DFT results

orthorhombic Ni<sub>2</sub>Y<sub>6</sub>Sb in Immm, recoil-free γ-ray resonance absorption by antimony-121 by r²SCAN → mean isomer shift against InSb 1.30 mm/s
tetragonal Au<sub>4</sub>MgBa<sub>2</sub>Sb<sub>3</sub> in P-4m2, recoil-free γ-ray resonance absorption by antimony-121 by r2SCAN+rVV10 → mean isomer shift against InSb 0.41 mm/s
monoclinic Pd<sub>3</sub>BaSb<sub>2</sub> in C2/m, recoil-free γ-ray resonance absorption by antimony-121 by r²SCAN → mean isomer shift against InSb 0.88 mm/s
triclinic InAu<sub>8</sub>Sb<sub>4</sub> in P-1, recoil-free γ-ray resonance absorption by antimony-121 by r²SCAN → mean isomer shift against InSb -2.00 mm/s